Computed values

## tetragonal ReOsAlSi2 (I4mm)
r²SCAN results
volume of the unit cell: 132.1 Å³
number of atoms in the cell: 10